Compound; Space group; Case; Theory; Remark; Result
S₃Sc₄; No. 65; -; r²SCAN; -; ρ_ph(300 K) along the best-conducting direction (r2SCAN, SOC-corrected where applicable) 38.43 μΩ cm
Au₄Cu₃Ni; No. 47; -; GGA-PBEsol; -; wavenumber of the lowest-lying optical phonon at the Brillouin zone centre (negative if imaginary) 63.82 cm^-1
Ga₆Sr₅; No. 65; -; r²SCAN; -; "ε_1 at 633 nm -0.87; imaginary part of the relative permittivity at 633 nm 13"
Ba₃O₅Rh; No. 127; -; r2SCAN shifted to the HSE06 gap; -; "n(0) 2.46; high-frequency dielectric constant ε_∞ 6.07; n at 589 nm 2.33; birefringence in the long-wavelength limit 0.198; birefringence at 589 nm 0.434; direct absorption onset at α = 1 μm⁻¹ 1.23 eV"
O₈PtSSe; No. 8; -1.6% (010) biaxial strain; HSE06+BSE; -; photon energy of the first optically allowed exciton resonance 2.856 eV
Ba₃Mo₂O₉Zr; No. 5; -; r2SCAN+U; -; calculated smallest direct gap 1.31 eV
Zn (0001)/WO₃ (001) (monoclinic tungsten trioxide structure); -; -; r2SCAN+rVV10; -; interlayer distance at the interface 2.18 Å
N₂Se₂Sn; No. 12; -; r2SCAN+rVV10; -; incompressibility 18 GPa
CsLaNb2O7; P4/mmm; -; r²SCAN; -; "m_e* (DOS) 1.4 m0; effective density of states at the conduction band edge at room temperature 4.2e+19 per cm³; energy separation to the next conduction band 0.04 eV; effective hole mass 3.1 m0; m*_DOS,h 5.9 m0; effective DOS N_v (T = 300 K) 3.6e+20 per cm³"
IrNi₂Sc₄Zn; No. 166; -; GGA-PBEsol; -; average volume per atom 16 A^3/atom
MnSc₂Se₄; No. 12; -; r²SCAN; -; elastic tensor component C46 -0.1 GPa
C12H6F2N2O4Zn; Fdd2; -; r2SCAN+rVV10; -; "calculated band gap energy E_g of the free-standing monolayer 3.34 eV; calculated minimum vertical band gap of the free-standing layer 3.34 eV"
Au₂SbSr; No. 63; -; r²SCAN; -; "wavelength of the dip in R(λ) 690 nm; reflectivity at the dip 46 %"
B4AlSb3As2; Imm2; +1.5% uniaxial strain along [001]; GGA-PBEsol; -; wavenumber of the lowest-lying optical phonon at the Brillouin zone centre (negative if imaginary) 59.71 cm^-1
R-3m BaSiF6(11-20) on R-3m TlErS2(0001); -; -; r2SCAN+rVV10; -; "work of separation W_sep 0.17 J m⁻²; minimum distance across the interface d_min 3.04 Å; interface dipole (ID) 0.01 eV"
Pb₂RaSe₃; No. 71; -; r2SCAN+rVV10 shifted to the HSE06 gap; -; "calculated absorption threshold measured from the band-gap energy 0.13 eV; direct absorption onset at α = 10 μm⁻¹ 2.22 eV; linear absorption coefficient (direct transitions, 589 nm) 2.1 per μm; photovoltaic efficiency limit of a 0.5 μm film from direct optical transitions 19.6 %"
BaBiFeLaO₆; No. 8; -; r2SCAN+U; -; Fermi-level DOS including spin-orbit effects 0.08 per eV per atom
gamma-BiB3O6; P21/c; interstitial O; r2SCAN with HSE06 band edges; further charges may be stable; "zero-phonon line energy E_ZPL for capture of a hole by the defect with charge -2 2.65 eV; relaxation energy E_rel (hole capture, initial charge -2) 1.27 eV; average phonon energy for hole capture in charge state -2 54 meV; Huang–Rhys factor (lower bound) for hole capture in the -2 charge state 23.6; crossing-point barrier for nonradiative multiphonon hole capture by the center in charge state -2 0.37 eV; vertical emission energy for radiative hole capture by the -2 state 1.38 eV"
double perovskite Ca₂CrO₆Re; -; -; r2SCAN+U; -; "modulus of elasticity in shear 92.0 GPa; elastic modulus 237 GPa; Poisson's ratio σ 0.29; mass per unit volume 6.13 g/cm³; hydrostatic bulk modulus 188 GPa; universal anisotropic index 0.31"
BaSrGaGeN; P21/m; holes; HSE06 + SOC; -; "S (600 K, doping 1e+18 cm⁻³) 256 uV/K; S (600 K, doping 1e+19 cm⁻³) 337 uV/K; S (600 K, doping 1e+20 cm⁻³) 165 uV/K; S (600 K, doping 1e+21 cm⁻³) 31 uV/K"
La₂SiO₅ (100)/WSi₂ (001); -; -; r2SCAN+rVV10; this method missed its lab check; "out-of-plane static permittivity of the film's bulk crystal 13.4; ion-clamped dielectric constant of the film's bulk crystal perpendicular to the film plane 3.68"
IrSb₂; No. 14; -; r2SCAN + SOC; -; "valence-band spin splitting Δ_v 0.00 meV; α (VB spin splitting) 0.00 eV Å; conduction band spin-splitting energy 0.00 meV; conduction-band spin-splitting coefficient α 0.00 eV Å"
6H-perovskite Ba₃ErO₉Ru₂; -; -; r²SCAN; -; "maximum atomic-sphere spin moment excluding 4f moments 1.36 Bohr magnetons; ΔE (lowest non-altermagnetic order minus lowest altermagnetic order) -91 meV per magnetic atom"
AuSc₂Zn; No. 123; (001) surface plane, terminated by AuZn over 2 Sc and, on the other side, terminated by 2 Sc over AuZn; r²SCAN; -; "avg. surface energy γ_s 1.67 J m⁻²; half the trace of the mean surface stress tensor (tensile positive) 1.3 N/m"